Calculated properties

crystal & symmetry & theory & E above hull [meV atom⁻¹] & E_coh [eV per atom] & crystallographic density D_x [g/cm³] \\
\hline
barium aluminum borate difluoride (BaAl(BO3)F2) & P-62c & r²SCAN & 0.0 & 6.21 & 4.47 \\